First-principles data

According to the Bethe-Salpeter equation (on r2SCAN's bands), monoclinic MgWO4 (C2/m, no. 12) (gap: G0W0) has a S_1 exciton binding energy (BSE) of 1.314 eV, an energy difference ΔE between the first non-dark singlet state and the lowest singlet state of 263 meV and a singlet–triplet exchange splitting of the lowest exciton of 69.9 meV.
According to r2SCAN, orthorhombic GdAu (Cmcm, no. 63) has a highest magnetic moment on any atom of 7.14 Bohr magnetons, a μ_0M of 0.00 T, a magnitude of the spin polarization at the Fermi level of 0.0 % and a magnetic energy difference ΔE = E_other − E_FM (lowest-energy other order) of -16 meV per magnetic atom.
According to PBEsol, hexagonal HfWRuC (P-6m2, no. 187) has a heat of formation of -0.29 eV per atom.
According to PET-MAD-S 1.6+D3(BJ) (machine-learned potential), a freestanding sheet of rhombohedral HfZr2Se6 (R-3, no. 148) (number of layers: 4) has a cleavage energy of 0.34 J/m^2.
At the r2SCAN level, CsLaHfO4 (P4/nmm) shows a ρ_calc of 7.03 g/cc and a cohesive energy of the solid of 6.51 eV per atom.
At the PBEsol level, In4P3As (I-42m) shows a ρ_calc of 4.992 g/cc, a ⟨d_NN⟩ of 2.557 Å, a length of lattice vector a of 5.931 Å, a lattice parameter c of 11.86 Å and a mean distance d_avg of the 4 nearest atoms from the As site of 2.620 Å.
According to an independent-particle absorption spectrum (r2SCAN, shifted to HSE06's gap), monoclinic MgTa2O3N2 (C2/m, no. 12) has a birefringence at a wavelength of 589 nm of 0.674, an index of refraction at 589 nm of 2.59 and a computed blueshift of the optical absorption onset from the electronic band gap of 0.08 eV.
According to r2SCAN, a neutral vacancy on the silver sublattice (VAg) in orthorhombic Ag2S (Cmcm, no. 63) (silver-rich environment) has a defect formation enthalpy ΔH_f of 0.91 eV.
According to PBEsol, the (11-20) surface of Ge3Si (R3m) (8.0 Å film, hydrogen-capped) has a computed smallest direct gap of 1.260 eV.
According to HSE06, trigonal Rb2TlGe3F9 (P3c1, no. 158) has a computed band gap of 5.08 eV.
According to HSE06, tetragonal NaAcPo2 (I4_1/amd, no. 141) has a computed band gap of 2.10 eV.
According to r2SCAN, zinc-blende AlP (F-43m) has a directional harmonic mean hole mass ⟨1/m_h*⟩⁻¹ of 0.359 m_0.